Simulation summary

r2SCAN meta-GGA predicts that NaNi4S2 [Cmmm] has a shortest Ni–S distance of 2.20 angstrom and a shortest Na–S distance of 3.06 angstrom.